Simulation summary

DFT (r2SCAN) run on SmAlO3 in Pnma finished: ion-clamped dielectric constant = 4.09, ionic part of the relative permittivity = 15.1, index of refraction (n) = 2.02, birefringence = 0.040, normal-incidence reflectance below the band gap = 0.114, electronic polarisability = 6.32 Å³ per formula unit
hybrid DFT (HSE06) run on Zn4(P2S6)3 in C2/m finished: ion-clamped dielectric constant = 4.61, index of refraction (n) = 2.15, birefringence = 0.231, normal-incidence reflectance below the band gap = 0.133, electronic polarisability = 81.6 Å³ per formula unit
r2SCAN and r2SCAN+rVV10 run on orthorhombic SrHgGeSe4 in Ama2, orthorhombic finished: ion-clamped dielectric constant = 6.77, ionic part of the relative permittivity = 6.94, index of refraction (n) = 2.60, birefringence = 0.469, normal-incidence reflectance below the band gap = 0.198, electronic polarisability = 30.5 Å³ per formula unit
hybrid DFT (HSE06) run on rhombohedral RbYbO2 in R-3m, rhombohedral finished: ion-clamped dielectric constant = 3.38, index of refraction (n) = 1.84, birefringence = 0.093, normal-incidence reflectance below the band gap = 0.087, electronic polarisability = 6.94 Å³ per formula unit